First-principles data

r²SCAN+U gives orthorhombic BaCr<sub>2</sub>O<sub>4</sub> (Pmmn, #59) (at a temperature of 300 K) a lattice thermal conductivity of 15 W/(m K), an isotopically pure lattice thermal conductivity of 16 W/(m K), a lattice thermal conductivity in 100 nm grains of 11 W/(m K), a lattice thermal diffusivity of 6.5 mm²/s, an isochoric heat capacity of 2.35 MJ/(m³ K) and a heat capacity weighted anharmonic linewidth percent of frequency of 0.78.
optPBE-vdW gives a zirconium-for-copper substitution in cubic CuBC<sub>4</sub>N<sub>4</sub> (copper(I) tetracyanoborate) (P-43m, #215) (substituted fraction x = 1/4) a net spin moment of the cell of 0.999 μB and a largest spin moment on one atom of 0.412 μB.
r²SCAN+rVV10 gives BaYS2F (P4/mmm) a field gradient Vzz (S) of -1.87 ×10²¹ V/m², a field gradient's asymmetry (S) of 0.48, a quadrupole coupling size (S) of 3.14 MHz, a highest NQR line (S) of 1.63 MHz, a field gradient Vzz (F) of 2.17 ×10²¹ V/m² and a field gradient's asymmetry (F) of 0.00.
r²SCAN predicts that Ba2Eu2ZnPtO8 (Pnma) has a field gradient Vzz (Zn) of 3.74 ×10²¹ V/m², a field gradient's asymmetry (Zn) of 0.22, a quadrupole coupling size (Zn) of 11.0 MHz and a highest NQR line (Zn) of 3.28 MHz.
r²SCAN+rVV10 shifted to the HSE06 gap gives Rb2NpS4 (I4/mmm) a refractive index at 589 nm (across c) of 1.79 and a refractive index at 589 nm (along c) of 2.64.
r²SCAN gives Sc2MgPt (P4/mmm) a states at the Fermi level of 0.54 per eV per atom.
r²SCAN predicts that Mn5Ga3Ge2 (Cmcm) (remark: the magnetic order is undecided) has a largest atomic moment of 3.52 μB, a magnetisation of 0.00 T, a size of the spin polarisation at Fermi level of 0.00 % and a lead of parallel spins over the best other order of -15 meV per magnetic atom.
r²SCAN gives tetragonal LaY<sub>2</sub>Al<sub>2</sub> (P4/mbm, #127) (remark: metallic, and in good metals electrons carry most of the heat) a bulk over shear modulus of 1.56, a longitudinal sound speed of 4.68 km/s, a transverse sound speed of 2.75 km/s, a mean sound speed of 3.05 km/s, a Debye temperature of 302 K and a minimum lattice thermal conductivity of 0.63 W/(m K).